Computed values

| Crystal | Symmetry | Functional | Remark | Result |
|---|---|---|---|---|
| K2EuSiSe5 | P21/c, #14 | vdW-DF3-opt2 | - | unit cell volume 992.5 Å³; number of formula units Z 4 |
| Ca2LaAuSe4 | Cmmm, #65 | DFT-PBEsol | - | unit cell volume 407.1 Å³; number of formula units Z 2; volume per atom 25.44 Å³ |
| Cs3MoF6 | I4/mmm | r²SCAN+U | - | unit cell volume (20 atoms) 464.2 Å³; volume per atom 23.21 Å³ |
| Sr2CaPbSe4 | P2/m, #10 | r²SCAN+rVV10 | - | unit cell volume (8 atoms) 232.0 Å³ |
| Ta2Ni4Ir3Se | Cmmm, #65 | r²SCAN+rVV10 | - | unit cell volume (20 atoms) 272.2 Å³ |
| Mg2CdZnS4 | P3m1, #156 | SevenNet-0+D3(BJ) (machine-learned potential) | - | unit cell volume 178.1 Å³; number of formula units Z 1 |
| Ca2PdPtIn12 | I4/mmm | PET-OMat-S (machine-learned potential) | - | unit cell volume 841.8 Å³; number of atoms in the cell 32 |
| Hf2Zr2N3 | C2/m, #12 | PET-MAD-S 1.6 (machine-learned potential) | - | unit cell volume (14 atoms) 190.3 Å³; volume per atom 13.59 Å³ |
| WMoSSe3 | Cm, #8 | PET-OMat-S+D3(BJ) (machine-learned potential) | - | unit cell volume (12 atoms) 230.8 Å³ |
| CaAg2Ge2 | I4/mmm | DFT-r2SCAN | - | unit cell volume 203.6 Å³; number of atoms in the cell 10 |
| TiAgAl3 | P3m1, #156 | r²SCAN+rVV10 | - | unit cell volume 89.51 Å³; number of formula units Z 1 |
| TiSi | Fm-3m, #225 | DFT-PBEsol | - | unit cell volume 127.9 Å³; number of atoms in the cell 8 |
| SrZnSe2 | I-42d, #122 | r²SCAN+rVV10 | - | unit cell volume (Z = 4) 415.0 Å³ |
| Pt3ZnSb2 | Cmcm, #63 | DFT-PBEsol | - | unit cell volume 457.8 Å³; number of formula units Z 4; volume per atom 19.08 Å³ |
| W5S6Se4 | Cm | GFN1-xTB (tight binding) | doubtful: it relaxed to a cell whose proportions differ from the given one's by over 8% | unit cell volume 527.2 Å³; number of formula units Z 2 |
| Cs2CoCl6 | Fm-3m, #225 | DFT-r2SCAN | - | unit cell volume (36 atoms) 1064 Å³ |
| PbCdSe2 | P4/mmm, #123 | PET-OMAD-S (machine-learned potential) | - | unit cell volume 102.0 Å³; number of formula units Z 1; volume per atom 25.50 Å³ |
| Y6P3Te2S | C2/m | DFT-HSE06 | - | unit cell volume (24 atoms) 586.7 Å³; volume per atom 24.45 Å³ |
| AuSiAs | F-43m, #216 | DFT-PBE | - | unit cell volume 248.1 Å³; number of formula units Z 4 |
| GaZnInO4 | R3m, #160 | DFT (LDA) | - | unit cell volume (hexagonal axes) 238.8 Å³; number of atoms in the cell 21; volume per atom 11.37 Å³ |
| NiAs-type IrSn | - | DFT-r2SCAN | - | unit cell volume (Z = 2) 77.64 Å³ |
| HgZn2Te3 | I-4m2, #119 | vdW-DF-C09 | - | unit cell volume 375.4 Å³; number of formula units Z 2; volume per atom 31.29 Å³ |
| Al4NAs3 | Pmm2, #25 | PET-OMat-S (machine-learned potential) | - | unit cell volume 155.8 Å³; number of atoms in the cell 8 |
| LuInH4F2 | I4/mmm | DFT-r2SCAN | - | unit cell volume 265.7 Å³; number of atoms in the cell 16 |